DFT results

Al4LiY (P-3m1, #164) by vdW-DF3-opt2 -> density of states within about 0.4 eV of the Fermi level 0.427 states/eV per atom
NbSn2 (I4/mcm, #140) by r²SCAN -> density of states within about 0.2 eV of the Fermi level 0.580 states/eV per atom, Drude plasma energy (mean over directions) 4.970 eV, Drude plasma energy (in the basal plane) 4.867 eV, Drude plasma energy (along c) 5.171 eV, resistivity times mean free path, ρλ (mean over directions) 12.35 10⁻¹⁶ Ω m², resistivity times mean free path, ρλ (in the basal plane) 12.52 10⁻¹⁶ Ω m²
InNa (Fd-3m, #227) by r²SCAN -> shear modulus 17 GPa, Young's modulus 43 GPa
alpha-sodium disilicate by r²SCAN -> formation energy -2.7 eV per atom [lab value: formation enthalpy -589.22 kcal/mol (α, 298 K, form stable above 951 K)]